## largely disordered Zr3La on amorphous HfSiO4 with 4.5 O/nm² between them
r2SCAN with HSE06 band edges results
remark: a learned potential made the glass; doubtful
Schottky barrier to the valence band: 5.063 eV

## C15H18O2S (space group P2_1, monoclinic)
r2SCAN+rVV10 results
nearest-neighbour bond length d(H–O): 0.98 angstrom
nearest-neighbour bond length d(C–H): 1.08 angstrom
first-neighbor distance r(C–C): 1.33 angstrom
nearest-neighbour bond length d(C–O): 1.42 angstrom
nearest-neighbour bond length d(C–S): 1.75 angstrom

## La2AgAu3Sn4 (space group P-4m2)
DFT (r2SCAN) results
lanthanum 5d density of states at the Fermi energy per eV per lanthanum atom: 0.65
lanthanum 4f density of states at the Fermi energy per eV per lanthanum atom: 0.13
silver 4d density of states at the Fermi energy per eV per silver atom: 0.069
gold 5d density of states at the Fermi energy per eV per gold atom: 0.11
tin 5s density of states at the Fermi energy per eV per tin atom: 0.053
tin 5p density of states at the Fermi energy per eV per tin atom: 0.39

## barium bismuth sulfide Ba2Bi2S5 (space group C2/m, monoclinic)
r2SCAN+rVV10 results
energy separation between the two highest valence bands: 0.11 eV

## Ni3Se4O10Cl2 (010) surface (space group C2/m, monoclinic), terminated by half a plane of NiCl2 over 3 O
r2SCAN+U results
E_CBM − E_SS (lowest unoccupied surface state): 0.53 eV
directionally averaged tensile surface stress: -0.2 N/m

## magnesium hafnium fluoride MgHfF6 (space group Fm-3m, cubic)
DFT (r2SCAN) results
remark: has imaginary modes
high-frequency dielectric constant ε_∞: 1.93
ionic part of the relative permittivity: 3.23
refractive index (RI): 1.39
birefringence: 0.000
below-bandgap Fresnel reflectance: 0.027
electronic polarisability: 7.10 Å³ per formula unit

## Rb3La2YTe6 (space group C2/m)
r2SCAN+rVV10 results
Te 5s electron count per atom (filled states): 1.7
VBM-referenced center of mass of the occupied Te 5s partial DOS: -9.68 eV
Te 5p electron count per atom (filled states): 4.8
VBM-referenced center of mass of the occupied Te 5p partial DOS: -1.32 eV

## sodium lithium lanthanum phosphide NaLi2LaP2 (space group P-3m1, trigonal)
DFT (r2SCAN) results
volume per atom: 19.2 Å3/atom